We ran r²SCAN on MgCsSb [No. 129] and found that its total magnetic moment per atom is 0.00 μB per atom.
We ran r²SCAN on CoMn3Si4 [No. 146] and found that its total magnetic moment per atom is 0.78 μB per atom.
We ran r²SCAN on Pb3NiZr5 [No. 193] and found that its total magnetic moment per atom is 0.00 μB per atom.
We ran r²SCAN on Sc2SnO [Pnma] and found that its total magnetic moment per atom is 0.14 μB per atom.
When Y6Mn2Ga [Immm] is calculated with r²SCAN, the total magnetic moment per atom is 0.00 μB per atom.
We ran r²SCAN on Y2CuN [Cmcm] and found that its total magnetic moment per atom is 0.07 μB per atom.
When ScO(OH) (scandium oxyhydroxide) [No. 166] is calculated with vdW-DF-cx, the total magnetic moment per atom is 0.00 μB per atom.
When CuIrNi14 [No. 38] is calculated with r²SCAN, the total magnetic moment per atom is 0.67 μB per atom.
We ran r2SCAN+U on RbNiCrF6 [P312] and found that its total magnetic moment per atom is 0.11 μB per atom.
When CrPt [P4/mmm] (-2% uniaxial strain along [001]) is calculated with LDA, the total magnetic moment per atom is 0.00 μB per atom.
When Zn2Mn2GaRhO8 [P43212] is calculated with r²SCAN, the total magnetic moment per atom is 0.00 μB per atom.
We ran r2SCAN+U on V2CrO5 [No. 9] and found that its total magnetic moment per atom is 0.75 μB per atom.